Simulation summary

Calculations on triclinic C<sub>6</sub>H<sub>8</sub>In<sub>2</sub>O<sub>4</sub> in P-1, #2 with r2SCAN+D3(BJ) yield a bulk modulus of 25 GPa.
With r²SCAN, we obtain for tetragonal WPdPt<sub>14</sub> in P4/mmm, #123 a permittivity at 633 nm (ε1) of -24 and a permittivity at 633 nm (ε2) of 28.
Calculations on triclinic Nb<sub>2</sub>P<sub>4</sub>O<sub>15</sub> in P-1, #2 with r2SCAN shifted to the HSE06 gap yield a refractive index at 589 nm (at 7° from b) of 1.67, a refractive index at 589 nm (at 17° from c) of 1.72 and a refractive index at 589 nm (at 15° from a) of 1.73.
Calculations on the tetragonal beta-Bi<sub>2</sub>O<sub>3</sub>(101) surface with r²SCAN yield a surface energy of 0.37 J/m².
With r²SCAN, we obtain for triclinic SrCuS<sub>2</sub>O<sub>6</sub> in P-1, #2 (remark: the magnetic order is undecided) a largest atomic moment of 0.44 μB, a magnetisation of 0.04 T and a lead of parallel spins over the best other order of -1 meV per magnetic atom.
Calculations on a statistically disordered mixed crystal of La<sub>0.125</sub>Bi<sub>0.875</sub>VO<sub>4</sub> in I4<sub>1</sub>/amd, #141 with HSE yield a gaps to the conduction edge at other points (zone-boundary point k = (0.5, 0, 0.5)) of 4.01 eV and a gaps to the conduction edge at other points (Γ) of 4.28 eV.
Calculations on cubic PuHfF<sub>6</sub> in Fm-3m, #225 with r²SCAN yield a calculated band gap with spin-orbit coupling of 0.00 eV.
Calculations on trigonal W<sub>2</sub>MoS<sub>5</sub>Te in P3m1, #156 with GFN1-xTB (tight binding) (remark: doubtful: it relaxed to a cell whose proportions differ from the given one's by over 8%) yield a mean electron mass of 0.88 electron masses.
With r2SCAN+rVV10, we obtain for triclinic La<sub>2</sub>CoSb<sub>3</sub> in P-1, #2 a density of 6.87 g/cm³, an energy above competing phases of 70 meV/atom, a cohesive energy of 4.62 eV/atom and a states at Fermi level of 0.37 per eV per atom.
With HSE, we obtain for orthorhombic CsCuO in Pnma, #62 a lattice thermal conductivity along a at 300 K by the Boltzmann equation in HSE06 of 0.49 W/(m K), a lattice thermal conductivity along b at 300 K by the Boltzmann equation in HSE06 of 1.75 W/(m K), a lattice thermal conductivity along c at 300 K by the Boltzmann equation in HSE06 of 0.49 W/(m K), a free path beyond which half of the heat is carried at 300 K by the Boltzmann equation in HSE06 of 2.7 nm, a mean lattice thermal conductivity with one isotope of each element at 300 K by the Boltzmann equation in HSE06 of 0.97 W/(m K) and a share of the heat-carrying phonons' scattering that is by four-phonon collisions at 300 K by the Boltzmann equation in HSE06 of 25.7 %.
Calculations on hole-type charge carriers in cubic Cs<sub>2</sub>GeCl<sub>6</sub> in Fm-3m, #225 with r2SCAN with spin–orbit coupling yield a Seebeck coefficient at 900 K (doping 1e+18 per cm³) of 834 μV/K, a Seebeck coefficient at 900 K (doping 1e+19 per cm³) of 636 μV/K, a Seebeck coefficient at 900 K (doping 1e+20 per cm³) of 438 μV/K and a Seebeck coefficient at 900 K (doping 1e+21 per cm³) of 239 μV/K.
Calculations on monoclinic Mg<sub>4</sub>Pd<sub>2</sub>In<sub>5</sub> in P2/m, #10 with r²SCAN (remark: metallic, and in good metals electrons carry most of the heat) yield a bulk over shear modulus of 2.37, a longitudinal sound speed of 3.77 km/s, a transverse sound speed of 1.96 km/s, a mean sound speed of 2.19 km/s, a Debye temperature of 237 K and a minimum lattice thermal conductivity of 0.56 W/(m K).
Calculations on α-Pu<sub>2</sub>O<sub>3</sub> with r2SCAN+U yield an electrons per atom (filled shells, Pu 6d) of 1.2, a band centre from the valence band top (filled shells, Pu 6d) of -4.77 eV, an electrons per atom (filled shells, Pu 5f) of 5.2, a band centre from the valence band top (filled shells, Pu 5f) of -0.96 eV, an electrons per atom (filled shells, O 2p) of 4.7 and a band centre from the valence band top (filled shells, O 2p) of -4.37 eV.
Calculations on a substitutional zinc impurity neighboring a silicon interstitial (Zn<sub>Si</sub>–Si<sub>i</sub>) in diamond cubic Si with HSE (remark: Zn_Si–Si_i(+2) has rearranged away from the named sites) yield a net spin moment (charge +2) of 0 μB.
With HSE, we obtain for triclinic MgFe<sub>2</sub>(PO<sub>4</sub>)<sub>2</sub> in P1, #1 a calculated band gap of 3.39 eV.
Calculations on the orthorhombic TaNiS<sub>5</sub>(041) surface in Cmcm, #63 (terminated by S over half a layer of Ni and S) with r2SCAN+rVV10 yield a work function of 5.73 eV.
Calculations on the (11-20) surface of GaSnS3 in P-31m with r2SCAN+rVV10 yield a surface energy of 0.21 J/m².
Calculations on NaPuCO5 in P6_3/mmc, No. 194 with GGA-PBEsol yield a density of 5.883 g/cm³, a mean distance to the nearest neighbour of 1.672 Å, a lattice constant a of 5.016 Å, a lattice constant c of 9.301 Å and a mean distance from the Na site to its 12 nearest neighbours of 2.886 Å.
Calculations on CoVTe4 in P2/m with r2SCAN+rVV10 yield a sizes of spin moments (with spin-orbit coupling, Co) of 0.41 μB and a sizes of spin moments (with spin-orbit coupling, V) of 1.70 μB.
With r²SCAN, we obtain for CN in Pnnm an elastic Debye temperature of 1777 K.
With r²SCAN, we obtain for GdNi2Ga3 in P6/mmm a width of hyperbolic range of 0.00 eV and a mean interband ε2 from 800 to 2500 nm of 19.
Calculations on orthorhombic BaCaBeSb<sub>2</sub> in Cmc2<sub>1</sub>, #36 (2 GPa) with r2SCANh+SOC yield a volume of 28.7 Å³ per atom.
With r2SCAN shifted to the HSE06 gap, we obtain for trigonal Y<sub>3</sub>Ga<sub>5</sub>TiO<sub>14</sub> in P321, #150 a refractive index at long wavelengths of 1.91, an electronic permittivity of 3.65, a refractive index at 589 nm of 1.94, a birefringence at long wavelengths of 0.065, a birefringence at 589 nm of 0.072 and a Abbe number of 40.
Calculations on monoclinic La<sub>5</sub>Y<sub>7</sub> in C2/m, #12 with r²SCAN yield a volume of 35.4 Å³ per atom.
With r²SCAN, we obtain for tetragonal MnAg<sub>2</sub>Au in I4/mmm, #139 a calculated band gap with spin-orbit coupling of 0.00 eV.
With r2SCAN+rVV10 with HSE06 band edges, we obtain for a carbon atom occupying an antimony lattice site (CSb) in rhombohedral CdInSbTe in R3m, #160 (at the allowed chemical potentials that minimize its formation energy) a formation energy with Fermi level at valence band top (charge 0) of 3.35 eV and a formation energy with Fermi level at valence band top (charge -1) of 3.38 eV.
Calculations on a-Al<sub>0.62</sub>Si<sub>0.38</sub>O<sub>0.68</sub>N<sub>0.68</sub> with r2SCAN+rVV10 (remark: a learned potential made the glass) yield a density of 3.07 g/cm³.
With r²SCAN, we obtain for cubic Cs<sub>2</sub>MnFe(CN)<sub>6</sub> in Fm-3m, #225 a gap slope with pressure of -167 meV/GPa, a calculated gap slope with log volume of 9.14 eV, a log moment slope with log volume of -0.02 and a hydrostatic bulk modulus of 54.7 GPa.
With r²SCAN, we obtain for columbite-type MgNb<sub>2</sub>O<sub>6</sub> a rms displacement at 298 K (Mg, a) of 0.076 Å, a rms displacement at 298 K (Mg, b) of 0.079 Å, a rms displacement at 298 K (Mg, c) of 0.072 Å, a rms displacement at 298 K (Nb, a) of 0.062 Å, a rms displacement at 298 K (Nb, b) of 0.062 Å and a rms displacement at 298 K (Nb, c) of 0.059 Å.
Calculations on monoclinic NiZr<sub>2</sub>S<sub>4</sub> in Cm, #8 with r²SCAN yield an energy of formation of -1.57 eV per atom.
With r²SCAN, we obtain for CaNi2Si in Cmcm a colour CIELAB (L*) of 78, a colour CIELAB (a*) of -2, a colour CIELAB (b*) of 5 and a colour CIELAB (C*) of 5.
When GeI2 (P-3m1) is measured, the formation enthalpy is -92 kJ/mol (298 K). With r2SCAN+D3, we obtain for CdI2-type GeI2 in P-3m1 an energy of formation of -0.30 eV per atom.